Task: estimate the hybrid DFT (HSE06) result for Al₂HgSe₂ [R3̄m].
Answer: computed band gap 1.97 eV

Q: What does hybrid DFT (HSE06) give for Te₃ThTl₂ [C2/m]?
A: The computed band gap is 1.75 eV.

Task: estimate the hybrid DFT (HSE06) result for Cu₃Na₂P₂Rb [R3̄m].
Answer: computed band gap 1.42 eV

Q: What does hybrid DFT (HSE06) give for Hf₃Pt₃Sb₄ [I4̄3d]?
A: The computed band gap is 1.16 eV.

Task: estimate the hybrid DFT (HSE06) result for ordered Ba₂FeW₀.₅Mo₀.₅O₆ [C2].
Answer: computed band gap 1.59 eV

Task: estimate the hybrid DFT (HSE06) result for AlBr₄Cl₆HN₃P₃ [P1̄].
Answer: computed band gap 4.64 eV

Q: What does hybrid DFT (HSE06) give for Hf₂MgRb₂Se₆ [C2/m]?
A: The computed band gap is 2.15 eV.

Q: What does r2SCAN+rVV10 give for BiCl₄K [C2/c]?
A: The computed band gap is 4.27 eV.

Q: What does HSE12 give for 1T-NbTe₂ [P3̄m1] (+0.75% uniaxial strain along [11-20])?
A: The computed band gap is 0.00 eV.
Experimentally, unstrained NbTe2 (C2/m) has a band gap of 0 eV (a metal, no gap).

Task: estimate the hybrid DFT (HSE06) result for Sb₄Sn₃ [R3̄m].
Answer: computed band gap 0.00 eV

Task: estimate the hybrid DFT (HSE06) result for HgCd3F8 [Pm-3m].
Answer: computed band gap 4.19 eV

Task: estimate the M06-SX result for Ta3Sb2 [R-3m].
Answer: computed band gap 0.00 eV

Task: estimate the evGW0 result for AgCd2InS4 [Pmn21].
Answer: computed band gap 2.14 eV

Task: estimate the hybrid DFT (HSE06) result for WMo7 [I4/mmm].
Answer: computed band gap 0.00 eV

Task: estimate the hybrid DFT (HSE06) result for Br₆CaRbU [P3̄1c].
Answer: computed band gap 3.30 eV

Q: What does DFT (r2SCAN) give for Ir₂LaSn₂ [P2₁/m]?
A: The computed band gap is 0.00 eV.

Task: estimate the GW (G0W0@r2SCAN) result for PbGe3Se4 [Pm] (start: r²SCAN).
Answer: computed band gap 1.31 eV

Task: estimate the DFT (r2SCAN) result for Nd₂O₄Sr [Pnma] (remark: 4f levels left out).
Answer: computed band gap 3.78 eV

Task: estimate the hybrid DFT (HSE06) result for C₉H₁₆DyNaO₉ [P1̄] (remark: 4f levels left out).
Answer: computed band gap 6.52 eV

Q: What does DD-RSH-CAM give for O₃SrTi [R3̄c]?
A: The computed band gap is 4.44 eV.
Experiment gives O3SrTi (perovskite) a band gap of 3.2 eV (n-type anode, band-gap light photon energy).

Q: What does hybrid DFT (HSE06) give for BaLi₂Pd [R3̄m] (on the lattice of BaPdAg2)?
A: The computed band gap is 0.00 eV.

Task: estimate the TM result for CCr₂In₂ [P6₃/mmc].
Answer: computed band gap 0.00 eV

Q: What does hybrid DFT (HSE06) give for O₆₄PaSr₂₄V₁₅ [R3m]?
A: The computed band gap is 4.02 eV.

Q: What does G0W0 with spin-orbit coupling give for ZnC₅PO₃NH₆Cl₂ [P2₁/c]?
A: The computed band gap is 6.27 eV.

Task: estimate the hybrid DFT (HSE06) result for Sr4PbCeO8 [P2/m].
Answer: computed band gap 3.06 eV

Q: What does hybrid DFT (HSE06) give for MnO₃Si garnet?
A: The computed band gap is 4.15 eV.

Task: estimate the PBEsol+U result for AlCrF₆ [R3̄].
Answer: computed band gap 3.45 eV

Task: estimate the hybrid DFT (HSE06) result for La₄SSnTe₂ [Imma].
Answer: computed band gap 0.00 eV

Task: estimate the AM05 result for GaAlBP3 [P3m1] (+1.5% biaxial strain in the (0001) plane).
Answer: computed band gap 1.00 eV

Task: estimate the hybrid DFT (HSE06) result for In₂PdRh [Fm3̄m] (on the lattice of PdNiIn2).
Answer: computed band gap 0.00 eV

Q: What does vdW-DF-cx give for the Ge₂Ni₃(0001) surface [R3̄m] (18.3 Å film)?
A: The computed band gap is 0.00 eV.

Q: What does HSE06+D3(BJ) give for FTi [R3̄m] (at 3 GPa)?
A: The computed band gap is 0.00 eV.